DFT results

1. ordered W0.8Mo0.2 (I4/mmm), (215) surface plane: r2SCAN meta-GGA workfunction 4.2 eV
2. Ag2SiO3 (P2_12_12_1), V_Si, reservoirs: phases into which the host would decompose: r2SCAN with HSE06 band edges formation energy at the VBM for charge state -3 7.37 eV, formation energy at the VBM for charge state -4 10.27 eV
3. La3Zn2Ge4 (C2/m): r2SCAN meta-GGA average QTAIM charge of La 1.43 e, average QTAIM charge of Zn -0.29 e, average QTAIM charge of Ge -0.93 e
4. CsNdCdTe3 (Cmcm), at a temperature of 300 K: r2SCAN+rVV10 a-axis κph within one 100 nm crystallite 1.1 W/m-K, intragranular κ_lat along the b axis (grain size 100 nm) 0.33 W/m-K, κL ∥ c (within one 100 nm grain) 0.78 W/m-K
5. SrAs (10-10) grown on Dy2O3 (110): r2SCAN+rVV10 with HSE06 band edges (remark: 4f levels left out) hole barrier from SrAs into Dy2O3 3.40 eV, electron barrier from Dy2O3 into SrAs -1.52 eV
6. ordered W0.5Mo0.5TeSe (P3m1): r2SCAN shifted to the HSE06 gap + spin-orbit coupling calculated E_onset − Eg 0.88 eV, E_onset (direct absorption, α = 10/μm) 1.66 eV, direct-transition absorption coefficient α(589 nm) 24 per μm, theoretical maximum power conversion efficiency of a 0.5 μm thick solar cell from direct absorption 5.4 %
7. Fe4NiPd3 (C2/m): r2SCAN + spin-orbit coupling μ_orb of Ni (spins ∥ [−0.01 0 1]) 0.065 μB, m_orb(Ni) for M ∥ b 0.046 μB
8. GaAs (110) grown on Ga2AsP (100) [zincblende (110)], lattice match 3: r2SCAN+rVV10 with HSE06 band edges (remark: this method missed its lab check) hole barrier from GaAs into Ga2AsP 0.17 eV, electron barrier from Ga2AsP into GaAs -0.28 eV
9. amorphous Ga27Si19Sb8Te46: r2SCAN meta-GGA (remark: a learned potential made the glass) static dielectric constant 16.519
10. SmSc2O4Cl (P4/mmm): GGA-PBEsol calculated density 4.708 g/cm^3, nearest-neighbor distance averaged over all atoms 2.230 Å, cell parameter a 3.735 Å, c-axis length 8.588 Å, mean distance d_avg of the 4 nearest atoms from the Sc site 2.019 Å
11. Sc2RuIn (P4/mmm): r2SCAN meta-GGA ρ (I ∥ a) at 300 K 18 μΩ-cm, resistivity ρc at T = 300 K 8.9 μΩ-cm
12. RhTeS2 (C2/m), +2.4% biaxial strain in the (001) plane, other dimensions held: HSE06 hybrid DFT min. optical phonon freq. at Γ (imag. as negative) -41.82 cm-1
13. KAg3HfSe4 (P-43m): HSE06 hybrid DFT calculated Eg 2.1 eV
14. LaAgSi (P6_3mc): HSE06 hybrid DFT calculated Eg 0.0 eV
15. ScCuAl (P-62m): r2SCAN meta-GGA B0 105 GPa
16. NiScTeO6 (P4_2nm): r2SCAN+U energy above the convex hull 93 meV per atom, calculated density 5.46 g/cm^3, energy of formation including the spin-orbit interaction -1.851 eV per atom